DFT results

With Eliashberg theory (on r²SCAN's linear response, with PBEsol's spin-orbit correction), we obtain for PtBa in P63/mmc an electronic heat capacity coefficient calculated with r2SCAN, after any correction for spin-orbit interaction of 1.29 mJ/(mol K²), an anisotropic Eliashberg T_c (r2SCAN, with any spin-orbit correction) of 0.0 K, a total EPC strength of 0.14, an isotropic Migdal–Eliashberg critical temperature of 0.0 K, a λ⟨ω²⟩ (r2SCAN, with any SOC correction) of 10 meV² and a r2SCAN logarithmically averaged phonon energy ħω_log, with the spin-orbit coupling correction if any of 7.5 meV.

Calculations on GaSc3N2 in P63/mmc with r²SCAN with the coupling to phonons yield an electronic heat capacity coefficient calculated with r2SCAN, after any correction for spin-orbit interaction of 10.36 mJ/(mol K²).

With r²SCAN with the coupling to phonons, we obtain for Cu2Y2Si3 in Cmcm (spin-orbit: if heavy) an electronic heat capacity coefficient calculated with r2SCAN, after any correction for spin-orbit interaction of 7.46 mJ/(mol K²).

Calculations on Li2PdH3 in C2/m (spin-orbit: if heavy) with r²SCAN with the coupling to phonons yield an electronic heat capacity coefficient calculated with r2SCAN, after any correction for spin-orbit interaction of 1.10 mJ/(mol K²).